- Cs2Li3CuTe3 in C2/m: HSE06+D3 cell volume V (Z = 4) 972.0 Å³
- cubic Zr₄Bi₃ in I4̄3d, cubic: DFT-r2SCAN volume of the unit cell (Z = 4) 687.4 Å³, volume per atom 24.55 Å³
- tetragonal Ba₂AgFeO₅ in P4/mmm, tetragonal: DFT-r2SCAN unit cell volume 128.6 Å³, number of formula units Z 1
- In3GaAl4Sb8 in Pm: DFT-r2SCAN unit cell volume 503.8 Å³, number of formula units Z 1
- Rb2SiBrF5 in Pnma: r2SCAN+rVV10 cell volume 673.2 Å³, number of formula units Z 4
- rhombohedral SnCd₄Se₄Te in R3m, rhombohedral: r2SCAN+rVV10 cell volume (hexagonal axes) 733.1 Å³, number of formula units Z 3
- hexagonal UIr₃B₂ in P6/mmm, hexagonal: DFT-HSE06 volume of the conventional unit cell (6 atoms) 80.49 Å³
- Ti4AlBi in C2/m: PET-OMAD-S (machine-learned potential) volume of the unit cell (12 atoms) 210.7 Å³
- Ga4B2P5Sb in P3m1: PET-OMat-S (machine-learned potential) unit cell volume (12 atoms) 224.8 Å³
- Zr2NbCN2 in I4/mmm: DFT-r2SCAN unit-cell volume 142.2 Å³, number of formula units Z 2, volume per atom 11.85 Å³
- Mg3Sr3As4P2 in P-62m: DFT-PBEsol (remark: doubtful: the cells may differ in a second way, such as a distortion that only some of them made, so their differences needn't come from the stated change) unit cell volume 293.0 Å³, number of atoms in the cell 12
- orthorhombic InAl₂Sb₃ in Imm2, orthorhombic: DFT-PBEsol unit cell volume 371.5 Å³, number of atoms in the cell 12, volume per atom 30.96 Å³
- orthorhombic RbCa₂TaO₅ in Immm, orthorhombic: MACE-MPA-0 (machine-learned potential) unit cell volume 271.0 Å³, number of formula units Z 2
- Na6MnO4 in P63mc: DFT-r2SCAN unit cell volume (22 atoms) 294.8 Å³, volume per atom 13.40 Å³
- rhombohedral LuOF in R3̄m, rhombohedral: r2SCAN+rVV10 unit cell volume (hexagonal axes) 220.5 Å³, number of atoms in the cell 18, volume per atom 12.25 Å³
- monoclinic (AsF₃)(BF₃) in P2₁, monoclinic: r2SCAN+rVV10 cell volume (Z = 2) 229.9 Å³, volume per atom 14.37 Å³
- tetragonal Ba₅In₂Hf₂O₁₁F₂ in I4/mmm, tetragonal: DFT-r2SCAN volume of the conventional unit cell 691.7 Å³, number of atoms in the cell 44
- cubic Mo₃TlN in Pm3̄m, cubic: PET-OMat-S (machine-learned potential) unit cell volume 73.78 Å³, number of atoms in the cell 5
- monoclinic TaCl₄ in C2/m, monoclinic: DFT-r2SCAN unit-cell volume 523.8 Å³, number of formula units Z 4
- L10 MnPd in P4/mmm, tetragonal: DFT (LDA) (remark: not the ground state) volume of the unit cell 27.71 Å³, number of atoms in the cell 2, volume per atom 13.85 Å³
- tetragonal UGeSe in I4/mmm, tetragonal: DFT-r2SCAN (remark: doubtful) unit-cell volume (Z = 4) 271.6 Å³
- monoclinic Al₅BiP₄ in Cm, monoclinic: r2SCAN+rVV10 cell volume V (Z = 16) 3432 Å³
- rhombohedral Li₂Cu₃Si in R3̄m, rhombohedral: DFT-r2SCAN volume of the conventional unit cell (hexagonal axes) 237.4 Å³, number of formula units Z 3
- AlB2 in P6/mmm: r2SCAN+D3(BJ)-ATM unit cell volume 25.09 Å³, number of atoms in the cell 3
- trigonal Ba₂CaH₆ in P3̄m1, trigonal: SevenNet-0 (machine-learned potential) unit cell volume 149.0 Å³, number of atoms in the cell 9
- SnSiO4 in Pmn21: DFT-PBE cell volume V 122.7 Å³, number of formula units Z 2
- hexagonal MoCrB₄ in P6/mmm, hexagonal: DFT-r2SCAN unit-cell volume (Z = 1) 49.92 Å³
- triclinic Nb₃MoO₆ in P1, triclinic: r2SCAN+U conventional cell volume 116.3 Å³, number of formula units Z 1, volume per atom 11.63 Å³
- orthorhombic La₂Pd₃Ge in Fmmm, orthorhombic: DFT-r2SCAN unit cell volume (Z = 8) 1095 Å³, volume per atom 22.82 Å³
- defect chalcopyrite HgAl₂Se₄: DFT (LDA) conventional cell volume (Z = 2) 341.9 Å³
- rhombohedral CsLuCl₂Br₂ in R3m, rhombohedral: DFT-r2SCAN unit cell volume (hexagonal axes) 606.2 Å³, number of atoms in the cell 18
- rhombohedral PbZnSeTe in R3m, rhombohedral: PBEsol+D3(BJ) cell volume (hexagonal axes) 786.8 Å³, number of formula units Z 6